[r2SCAN with HSE06 band edges] MgHgO2 in R-3m, Li on Mg's site (remark: further charges may be stable): unpaired electron count at charge 0 = 1, unpaired electron count at charge -1 = 0.00
[r2SCAN with HSE06 band edges] ScNbO₄ (scandium niobate) in Pnc2, point defect Cl(O), 4c (0.19, 0.21, 0.29) (remark: further charges may be stable): unpaired electron count at charge +1 = 0.00, unpaired electron count at charge 0 = 1